LiCuS2 (lithium copper sulfide) (No. 58), -1.5% biaxial strain in the (010) plane; PBEsol; volume 16 Å³ per atom
Rb-In compound RbIn4 (No. 139); r2SCAN; volume 31 Å³ per atom
niobium dioxide bromide (No. 11); HSE06; theoretical least direct gap 2.82 eV
Ca2GeSiN4 (C2); HSE06; theoretical band gap 4.0 eV
NaCdAs (sodium cadmium arsenide) (No. 62); r2SCAN; density 5.14 g/cm³; energy above competing phases -99 meV/atom; cohesive energy 2.18 eV/atom
Pa3Pt2CuP3 (P-6m2); r2SCAN; formation energy -1.1 eV per atom
KLaTe2 (R-3m); PBEsol; bulk modulus 27 GPa
Rb2CuRhBr6 (Fm-3m); r2SCAN+rVV10; net magnetic moment 0.0 μB per atom